Simulation summary

KScSe2 (P-3m1) by HSE → calculated minimum vertical band gap 2.824 eV
Sc2AlMoO6 (R3), at 300 K by r²SCAN+U → size of cubic forces relative to harmonic forces in per cent for classical thermal motion 14, percentage contribution of four-phonon processes to the scattering of heat-carrying phonons 2, tunnelling contribution as a percentage of thermal conductivity 2
Tl3Y2PuSe6 (C2/m) by r²SCAN+rVV10 → volume magnetization μ0M 0.17 T
Fe2MnGa (I4/mmm) by r²SCAN → CIELAB lightness L* 78, color coordinate a* 4, yellowness (b*) 5, CIELAB chroma C* 7
BaAgGa2 (Cmcm) by HSE12s → calculated energy gap 0.0 eV
tetragonal HfO2(001) deposited on Ca2Sn(001) by r²SCAN+rVV10 → work of separation W_sep 1.26 J/m^2, shortest interatomic distance across the interface 2.23 angstrom, potential step due to the interface dipole 0.23 eV
K2GeSe3 (P-1), K-site Ba, site multiplicity 2, Wyckoff letter i, coordinates 0.1, 0.2, 0.12 by r²SCAN+rVV10 with HSE06 band edges → number of unpaired electrons in the +1 charge state 0.00, number of unpaired electrons in the 0 charge state 1, number of unpaired electrons in the -1 charge state 0.00
SmAuGe (P63mc) by r²SCAN → absorption cross section per particle volume (C_abs/V) for a small sphere immersed in water, 400 to 700 nm 17 μm²/μm³, absorption cross section per particle volume (C_abs/V) for a small sphere immersed in water, 700 to 1350 nm 1.6 μm²/μm³